Simulation summary

We ran DFT (r2SCAN) on PtTi3N2 (P63/mmc, no. 194) and found that its unit cell volume is 139.7 Å³ and its number of formula units Z is 2.
We ran DFT (PBE) on Zr4CN3 (Pm-3m) and found that its unit cell volume is 98.87 Å³ and its number of formula units Z is 1.
When ThSi2-type BaGe2 is calculated with DFT (PBEsol), the unit cell volume is 325.2 Å³ and the number of atoms in the cell is 12.
We ran DFT (r2SCAN) on Y2Si3N6 (C2/m) and found that its unit cell volume (22 atoms) is 274.6 Å³.
We ran SevenNet-l3i5 (machine-learned potential) on Mn8Si (I4/mmm, no. 139) and found that its unit cell volume is 197.4 Å³ and its number of atoms in the cell is 18.
We ran r2SCAN+SOC on BaSrMg12Zn8 (P-6m2, no. 187) and found that its unit cell volume is 472.2 Å³, its number of formula units Z is 1 and its volume per atom is 21.46 Å³.
We ran DFT (r2SCAN) on La6Pd2O (P21/c, no. 14) and found that its unit cell volume (Z = 2) is 516.2 Å³.
We ran BLYP on hexagonal GaP and found that its unit cell volume is 87.93 Å³, its number of formula units Z is 2 and its volume per atom is 21.98 Å³.
We ran PET-OMat-S (machine-learned potential) on IrPdSi2 (P4/mmm, no. 123) and found that its unit cell volume is 55.60 Å³, its number of atoms in the cell is 4 and its volume per atom is 13.90 Å³.
When KBaB5O9 (P21/c, no. 14) is calculated with r2SCANh, the unit cell volume is 794.2 Å³ and the number of atoms in the cell is 64.
When beta-MoB2 (R-3m, no. 166) is calculated with hybrid DFT (HSE06), the unit cell volume (hexagonal axes) is 161.8 Å³ and the number of formula units Z is 6.
When orthorhombic SiP (Cmc21, no. 36) is calculated with RPBE (remark: it relaxed far from the starting structure), the unit cell volume is 1354 Å³ and the number of formula units Z is 24.
When AlIn5PAs5 (Pm, no. 6) is calculated with MACE-MPA-0 (machine-learned potential), the unit cell volume (Z = 1) is 335.0 Å³.
When La5PbSi2O (I4/mcm, no. 140) is calculated with DFT (r2SCAN), the unit cell volume (Z = 4) is 1036 Å³.
We ran DFT (PBEsol) on IrAl6 (I4/mmm, no. 139) and found that its unit cell volume is 218.6 Å³, its number of atoms in the cell is 14 and its volume per atom is 15.62 Å³.
When T′-La2CuO4 (I4/mmm) is calculated with DFT (PBEsol), the unit cell volume is 196.1 Å³, the number of atoms in the cell is 14 and the volume per atom is 14.01 Å³.
When SnBr2 (Pnma, no. 62) is calculated with r2SCAN+rVV10, the unit cell volume (12 atoms) is 369.8 Å³.
When TiGe2TaO6 (Fm-3m, no. 225) is calculated with AM05, the unit cell volume is 481.1 Å³ and the number of formula units Z is 4.
When AgRu3Si2 (P6/mmm, no. 191) is calculated with vdW-DF-cx, the unit cell volume (6 atoms) is 93.40 Å³.
When YRu3Si2 (P6/mmm, no. 191) is calculated with DFT (r2SCAN), the unit cell volume (6 atoms) is 95.76 Å³ and the volume per atom is 15.96 Å³.
When Cu2GaAlS4 (Fmm2, no. 42) is calculated with DFT (PBEsol) (remark: doubtful: it relaxed to a cell whose proportions differ from the given one's by over 8%), the unit cell volume is 579.2 Å³ and the number of formula units Z is 4.
We ran BEEF-vdW on MoNi2Al (P4/mmm, no. 123) and found that its unit cell volume is 50.79 Å³ and its number of atoms in the cell is 4.
We ran DFT (r2SCAN) on IrPd2Al2Pb (I4/mmm) and found that its unit cell volume is 421.4 Å³ and its number of atoms in the cell is 24.
We ran DFT (r2SCAN) on CaLa2Nb2O9 (I4/mmm, no. 139) and found that its unit cell volume (28 atoms) is 386.5 Å³.